First-principles data

orthorhombic IrNiB [#43] by r²SCAN → bulk modulus B 235 GPa
orthorhombic Gd₂CN₃I [#65] by r²SCAN → bulk modulus B 86 GPa
monoclinic HfBaSi₂O₇ [#5] by r²SCAN → bulk modulus B 137 GPa
orthorhombic NiLa₂Si [#38] by r2SCAN+rVV10 → bulk modulus B 63 GPa
trigonal Cu₂CaSrSi₂ [#164] by r²SCAN → bulk modulus B 66 GPa
orthorhombic Sn₂MnY [#55] by r²SCAN → bulk modulus B 67 GPa
BaMgZn12 [Fm-3c] by r²SCAN → bulk modulus B 75 GPa
AsI2 [P-1] by r2SCAN+D3(BJ) → bulk modulus B 9 GPa
cubic Cr₂MnSe₂S₂ [#216] by r²SCAN → bulk modulus B 79 GPa
monoclinic FeCuSe₄ [#10] by r²SCAN → bulk modulus B 67 GPa
Ag3ScAl2O6 [C2/m] by PBEsol+D3(BJ) → bulk modulus B 166 GPa
hexagonal NbWTa₂P₄ [#187] by PBEsol → bulk modulus B 221 GPa
CaPtSi [P213] by r²SCAN → bulk modulus B 92 GPa
orthorhombic Ni₃Pd₃Co₂ [#47] by SevenNet-l3i5 (machine-learned potential) → bulk modulus B 186 GPa
monoclinic Al(OH)₂I·2H₂O [#15] by r2SCAN+rVV10 → bulk modulus B 24 GPa
orthorhombic ordered NiSn₀.₂₅Si₀.₇₅ [#35] by PBEsol → bulk modulus B 166 GPa
orthorhombic Cu₄ScY₂Ge₂Si₂ [#71] by r²SCAN → bulk modulus B 114 GPa
Sr4CdSn11O16 [P1] by r²SCAN → bulk modulus B 40 GPa
orthorhombic Al₂GaP₂As [#44] by PET-OMAD-S (machine-learned potential) → bulk modulus B 76 GPa
cubic GaCr₄W [#216] by r²SCAN → bulk modulus B 251 GPa
orthorhombic PtPd₇Mo [#44] by PET-OMat-S (machine-learned potential) → bulk modulus B 189 GPa
Rb2AgSbS4 [P21/c] by r2SCAN+rVV10 → bulk modulus B 25 GPa
monoclinic EuKSiS₄ [#4] by r²SCAN → bulk modulus B 23 GPa
triclinic CaCr₄P₄O₁₆ [#1] by r2SCAN+U → bulk modulus B 74 GPa